Computed values

Crystal	Symmetry	Case	Functional	Remark	Result
RbKSbF5	#63	-	HSEsol	-	ΔHf -2.71 eV per atom
AgBO2	#9	missing O atom (v_O), Wyckoff 4a, (x, y, z) = (0.26, 0.14, 0.73), μi fixed by the compound's decomposition products	r2SCAN with HSE06 band edges	further charges may be stable	formation energy at the VBM for charge state 0 3.45 eV